Q: What does r²SCAN+U+rVV10 give for MnPb2CsCl8 (P-1, no. 2)?
A: The antiferromagnetic transition temperature is 4.2 K, the magnetic transition temperature (MFA) is 17 K, the Curie–Weiss temperature is -17 K, the magnon band width is 2.2 meV and the maximum spin-wave velocity is 2.1 km/s.

Task: estimate the r²SCAN+rVV10 result for HfPu2Cs2Se6 (C2/m, no. 12).
Answer: onset of opposite-spin states below the top of the valence band 1.26 eV and energy separation between the spin-up and spin-down conduction band minima 0.60 eV

Q: What does DFT-HSE06 give for Cl as an interstitial at the interface of NiSi0.5Ge0.5(10-1) on Si0.5Ge0.5(111) (1.88×10¹⁴ per cm²) (remark: an idealized interface; the same calculation in r2SCAN failed its lab check)?
A: The ΦBn is 0.77 eV and the Schottky barrier height for holes is 0.15 eV.

Q: What does DFT-r2SCAN give for the (010) surface plane of orthorhombic ZrCaO3 (Pnma, no. 62) (top layer O, then Zr, from the bulk band edges)?
A: The CBM depth below vacuum is 1.74 eV.

Task: estimate the r²SCAN+U result for Co4Ni3YO12 (Im-3, no. 204).
Answer: me* 3.50 m_e

Task: estimate the DFT-r2SCAN result for Pd7Er3P4 (C2/m, no. 12).
Answer: plasma frequency ωp 2.58 eV, r.m.s. Fermi speed 2.76 ×10⁵ m/s, electrical resistivity times electron MFP 22.7 ×10⁻¹⁶ Ω m², ħω_p,min 2.14 eV, largest principal value of ωp 2.93 eV and ρλ product along the best axis 18.3 ×10⁻¹⁶ Ω m²

Q: What does r²SCAN+rVV10 give for Cm2AsSe (R-3m, no. 166)?
A: The magnitude of the Cm spin magnetic moment with spin-orbit coupling is 6.60 μB.

Task: estimate the DFT-r2SCAN result for Pd3SrP (P4/nmm, no. 129).
Answer: unscreened Drude plasma energy 3.26 eV, minimum unscreened ħω_p over polarizations 3.20 eV, lowest plasmon energy 12.45 eV, solar absorptivity of the opaque material 49 %, VLT (10 nm film) 29 % and hyperbolic spectral bandwidth Δ(ħω) 0.00 eV

Task: estimate the DFT-r2SCAN result for the 99Ru Mössbauer effect in RuLa2BaO7 (P2_1/c, no. 14).
Answer: Ru isomer shift relative to Ru metal 0.29 mm/s and Ru quadrupolar asymmetry parameter ηQ 0.32

Task: estimate the r²SCAN+rVV10 result for non-crystalline Hf0.78Y0.22O0.811N0.719 (remark: a learned potential made the glass).
Answer: Cahill–Pohl κ_min at 300 K 0.87 W/(m·K), Cahill-Pohl minimum thermal conductivity at high temperature 0.95 W/(m·K), longitudinal sound velocity 4.77 km/s and vT 2.50 km/s

Task: estimate the DFT-r2SCAN result for MnFe2AuN (P4/mmm).
Answer: normalized volume derivative of the magnetic moment, (V/M)(dM/dV) 0.45 and bulk modulus under hydrostatic loading 185 GPa

Q: What does DFT-r2SCAN give for ReLi3O4 (Imm2, no. 44) (remark: doubtful)?
A: The reciprocal of the direction-averaged inverse hole effective mass is 0.763 m_e.

Q: What does DFT-r2SCAN give for Zn2Ni4Ca3 (C2/m, no. 12)?
A: The elastic stiffness constant C46 is 8.8 GPa.

Task: estimate the DFT-r2SCAN result for Mg2Al3CrS8 (R-3m) (at 600 K).
Answer: median mean free path of heat-carrying phonons 37 nm, median speed of heat-carrying phonons 3.9 km/s and median lifetime of heat-carrying phonons 7.4 ps

Task: estimate the DFT-r2SCAN result for TcK2F6 (P-3m1, no. 164).
Answer: elastic stiffness constant C11 62.7 GPa, elastic stiffness constant C12 22.7 GPa, elastic stiffness constant C13 20.5 GPa, elastic stiffness constant C33 48.3 GPa, elastic stiffness constant C44 13.7 GPa and elastic stiffness constant C14 -2.4 GPa

Q: What does DFT-r2SCAN give for GaAu3Y (Pnma, no. 62)?
A: The Y 4d electron count per atom (filled states) is 2.2, the DOS-weighted average of E − EF over occupied Y 4d states is -3.05 eV, the Au 5d electron count per atom (filled states) is 9.6, the DOS-weighted average of E − EF over occupied Au 5d states is -4.89 eV, the Ga 4s electron count per atom (filled states) is 1.3 and the DOS-weighted average of E − EF over occupied Ga 4s states is -7.03 eV.

Task: estimate the r²SCAN shifted to the HSE06 gap result for HoTlRb2F6 (I4/m, no. 87) (remark: 4f levels left out).
Answer: E_onset (direct absorption, α = 1/μm) 6.21 eV, theoretical absorption edge offset above Eg 0.07 eV, E_onset (direct absorption, α = 10/μm) 6.29 eV, direct optical absorption coefficient α at λ = 589 nm 0.00 per μm and limiting efficiency of a 0.5-micrometre-thick solar cell based on the direct absorption spectrum 0.0 %

Q: What does DFT-r2SCAN give for Y2Ni4AuGe3 (P-4m2)?
A: The mean atomic volume is 16.2 Å³/atom.

Task: estimate the r²SCAN with HSE06 band edges result for GdSi on O-terminated diamond(001) (remark: this method failed its lab check; 4f levels left out).
Answer: barrier height ΦBn 2.94 eV and barrier height ΦBp 2.36 eV

Task: estimate the r²SCAN+rVV10 result for C12H4B2Br2Cl4 (C2/c, no. 15).
Answer: elastic stiffness constant C11 28.9 GPa, elastic stiffness constant C12 5.4 GPa, elastic stiffness constant C13 9.9 GPa, elastic stiffness constant C22 18.3 GPa, elastic stiffness constant C23 8.0 GPa and elastic stiffness constant C33 20.4 GPa

Task: estimate the DFT-r2SCAN result for Co2CaP2 (I4/mmm, no. 139).
Answer: reflectance at a wavelength of 450 nm 41 %, reflectance at a wavelength of 550 nm 45 %, reflectance at a wavelength of 633 nm 47 % and reflectance at a wavelength of 650 nm 45 %

Q: What does r²SCAN with HSE06 band edges give for S vacancy in sulvanite-type Cu3TaS4 (P-43m) (remark: further charges may be stable)?
A: The transition level ε(0/+) measured from the VBM is 1.08 eV, the transition level ε(0/+) measured down from the CBM is 1.84 eV, the transition level ε(-/0) measured from the VBM is 2.39 eV and the transition level ε(-/0) measured down from the CBM is 0.53 eV.

Q: What does DFT-r2SCAN give for NaO2 (Pbca, no. 61)?
A: The sodium electric field gradient (Vzz) is 0.65 ×10²¹ V/m², the Na quadrupolar asymmetry parameter ηQ is 0.99, the absolute value of the nuclear quadrupole coupling constant of sodium is 1.63 MHz, the highest nuclear quadrupole resonance frequency of sodium is 0.938 MHz, the oxygen electric field gradient (Vzz) is 23.4 ×10²¹ V/m² and the O quadrupolar asymmetry parameter ηQ is 1.

Q: What does DFT-PBEsol give for In5NAs3Sb (R3m, no. 160) (at p = 1 GPa) (remark: without LO-TO splitting)?
A: The highest Γ-point phonon frequency is 500 cm^-1.

Q: What does DFT-r2SCAN give for K3SbN3O9F3 (Cmc2_1, no. 36)?
A: The mean net atomic charge of K from Bader analysis is 0.91 e, the mean net atomic charge of Sb from Bader analysis is 2.17 e, the mean net atomic charge of N from Bader analysis is 0.89 e, the mean net atomic charge of O from Bader analysis is -0.59 e and the mean net atomic charge of F from Bader analysis is -0.76 e.

Q: What does r²SCAN+rVV10 give for Cs2RbIrBr6 (Fm-3m)?
A: The hull distance is 34 meV per atom, the energy of cohesion is 3.25 eV/atom, the ρ_calc is 4.76 g/cm3 and the spin-orbit-corrected formation energy per atom is -1.365 eV/atom.

Task: estimate the DFT-r2SCAN result for Sn2Al3RuY3 (P-62m, no. 189).
Answer: Y 4d electron count per atom (filled states) 2.1, DOS-weighted average of E − EF over occupied Y 4d states -2.25 eV, Ru 4d electron count per atom (filled states) 7.5, DOS-weighted average of E − EF over occupied Ru 4d states -1.91 eV, Al 3p electron count per atom (filled states) 2.2 and DOS-weighted average of E − EF over occupied Al 3p states -3.05 eV

Q: What does r²SCAN+U give for NiYSrO4 (I4mm, no. 107)?
A: The NN Ni–O separation is 1.88 angstrom, the NN Y–O separation is 2.24 angstrom and the NN Sr–O separation is 2.36 angstrom.

Q: What does DFT-r2SCAN give for Ga9Ag2La3 (Immm, no. 71)?
A: The shortest Ga–Ga bond length is 2.56 angstrom, the NN Ag–Ga separation is 2.66 angstrom and the NN La–Ga separation is 3.21 angstrom.

Q: What does DFT-r2SCAN give for AuV3C2 (P6_3/mmc, no. 194)?
A: The V 3d electron count per atom (filled states) is 3.8, the DOS-weighted average of E − EF over occupied V 3d states is -3.13 eV, the Au 5d electron count per atom (filled states) is 9.6, the DOS-weighted average of E − EF over occupied Au 5d states is -4.93 eV, the C 2p electron count per atom (filled states) is 3.3 and the DOS-weighted average of E − EF over occupied C 2p states is -4.82 eV.

Q: What does r²SCAN+rVV10 with HSE06 band edges give for substitutional antimony on the tellurium site in AlAuTe2 (Ibam, no. 72)?
A: The zero-phonon line for electron capture in charge state 0 is 1.15 eV, the reorganisation energy λ for electron capture by a centre of charge 0 is 0.71 eV, the ⟨ħω⟩ (e⁻ capture, initial q = 0) is 14 meV and the classical electron capture barrier ΔEb (initial charge 0) is 0.07 eV.

Q: What does DFT-r2SCAN give for Ga4Ag2Y3 (C2/m, no. 12) (remark: metallic, and in good metals electrons carry most of the heat)?
A: The Pugh ratio (K/G) is 1.62, the longitudinal wave velocity is 4.69 km/s, the S-wave velocity VS is 2.73 km/s, the mean sound speed is 3.02 km/s, the Debye temperature is 327 K and the amorphous limit of the lattice thermal conductivity is 0.75 W/(m·K).